DFT results

| Formula | Symmetry | Method | Centre of gravity of the occupied As 4p states with respect to the Fermi energy [eV] | Te 5s orbital occupancy per atom | Centre of gravity of the occupied Te 5s states with respect to the Fermi energy [eV] | Te 5p orbital occupancy per atom | Centre of gravity of the occupied Te 5p states with respect to the Fermi energy [eV] |
|---|---|---|---|---|---|---|---|
| Y₄SiAsTe₂ | No. 10 | r2SCAN+rVV10 | -3.13 | 1.6 | -12.31 | 4.6 | -3.94 |